RuNi2Se6 (Pbca)
functional: r2SCAN
cell volume V: 651.6 Å³
number of formula units Z: 4

Se (Pm-3m)
functional: PBE+D3(BJ)
unit-cell volume (1 atom): 21.78 Å³

WLiSbO6 (P312)
functional: r2SCAN+rVV10
volume of the unit cell: 92.70 Å³
number of formula units Z: 1

YScTa2O8 (P2)
functional: PBEsol
cell volume: 144.9 Å³
number of atoms in the cell: 12